{"compound": "WIrTiAl", "space_group": "F-43m", "method": "HSE06", "remark": "another spin order may be lower", "magnetic moment [μB/formula unit]": 1.95}
{"compound": "Cr7Ni", "space_group": "Im-3m", "method": "TASK", "remark": "doubtful; another spin order may be lower", "net moment per formula unit [μB]": 4.10}
{"compound": "Sc2SiS", "space_group": "R-3m, #166", "method": "r2SCAN", "net magnetic moment [μB/formula unit]": 0.00}
{"compound": "CdTe", "space_group": "I41md, #109", "method": "r2SCAN+D4", "total magnetic moment [μB/formula unit]": 0.00}
{"compound": "SrHf(PO4)2", "space_group": "C2/m, #12", "method": "r2SCAN", "magnetic moment [μB per formula unit]": 0.00}
{"compound": "Heusler Rh2MnGe", "space_group": "Fm-3m, #225", "method": "AM05", "remark": "in its own antiferromagnetic order", "magnetic moment per formula unit [μB]": 0.00}
{"compound": "Ca2MgMn2P2O2", "space_group": "I4/mmm, #139", "method": "r2SCAN", "net moment per formula unit [μB]": 9.0}
{"compound": "hollandite TiO2", "space_group": "I4/m", "method": "r2SCAN+U", "magnetic moment per formula unit [μB]": 0.00}
{"compound": "Fe2TiO5", "space_group": "Cc, #9", "method": "r2SCAN+rVV10", "net moment [μB/formula unit]": 0.00}
{"compound": "NiCoMnMo4B7N7SeS7Br3Cl3", "space_group": "P-3, #147", "method": "r2SCAN+rVV10", "total magnetic moment per formula unit [μB]": 0.00}
{"compound": "SrTeO4", "space_group": "Pbcn, #60", "method": "r2SCAN+rVV10", "net magnetic moment [μB/formula unit]": 0.00}
{"compound": "Y2Rh5B2", "space_group": "Pbam, #55", "method": "r2SCAN", "total magnetic moment [μB per formula unit]": 0.00}
{"compound": "Ba2YBiO6", "space_group": "R-3, #148", "method": "PBE", "total spin moment per formula unit [μB]": 0.00}
{"compound": "CdAuI3", "space_group": "R3, #146", "method": "PBE", "total spin moment [μB per formula unit]": 0.00}
{"compound": "Rb2ZrO3", "space_group": "Cmcm", "method": "r2SCAN+rVV10", "net magnetic moment [μB per formula unit]": 0.00}
{"compound": "CoMn2S3", "space_group": "Pmmn, #59", "method": "r2SCAN+rVV10", "net magnetic moment [μB per formula unit]": 0.00}